Calculated properties

Pd$_3$Ca$_7$O$_{12}$ (space group C2, no. 5) by DFT (r2SCAN) → unit cell volume 554.4 Å³, number of formula units Z 2
W$_2$SeTe$_3$ (space group Pm, no. 6) by r2SCAN+D3(BJ) → volume of the unit cell 299.0 Å³, number of formula units Z 2
Mn$_7$Cl$_{12}$ (space group R-3, no. 148) by DFT (r2SCAN) → volume of the conventional unit cell (hexagonal axes, 57 atoms) 1296 Å³
SnZrHf$_2$Se$_8$ (space group I-42m, no. 121) by DFT (PBEsol) → unit cell volume 563.6 Å³, number of formula units Z 2
Bi$_3$OSe$_3$ (space group P6$_3$/m, no. 176) by r2SCAN+rVV10 → unit cell volume (14 atoms) 391.6 Å³
Co$_2$SiGe (space group P2$_1$, no. 4) by vdW-DF-cx → unit cell volume 91.76 Å³, number of formula units Z 2
RhCsSe$_2$ (space group R-3m, no. 166) by DFT (PBEsol) → volume of the unit cell (hexagonal axes) 296.4 Å³, number of atoms in the cell 12
Ta6Co16Si7 (space group Fm-3m) by DFT (r2SCAN) → cell volume V 1376 Å³, number of formula units Z 4
Al$_2$SrTe$_4$ (space group I422, no. 97) by DFT (PBEsol) → conventional cell volume (14 atoms) 448.2 Å³, volume per atom 32.02 Å³
Co$_2$ThSi$_2$ (space group I4/mmm, no. 139) by MACE-MPA-0 (machine-learned potential) → unit cell volume (Z = 2) 156.1 Å³
Na$_2$BF$_5$ (space group P2/c, no. 13) by DFT (r2SCAN) → unit cell volume 225.0 Å³, number of atoms in the cell 16
BaCaTi₂O₆ (space group Pmm2, #25) by rigid-ion Morse (force field) (remark: doubtful) → volume of the conventional unit cell (10 atoms) 121.1 Å³, volume per atom 12.11 Å³
NiVSi (space group F-43m, no. 216) by DFT (PBEsol) → unit-cell volume 159.3 Å³, number of atoms in the cell 12
Ni$_6$PdFe (space group P4/mmm, no. 123) by DFT (PBEsol) → cell volume (Z = 1) 88.50 Å³
Rb$_4$Br$_3$F (space group Pm-3m, no. 221) by DFT (PBEsol) → cell volume V 295.8 Å³, number of formula units Z 1, volume per atom 36.97 Å³
NiPtLaSi (space group R3m, no. 160) by DFT (PBEsol) → volume of the conventional unit cell (hexagonal axes, 12 atoms) 221.9 Å³, volume per atom 18.49 Å³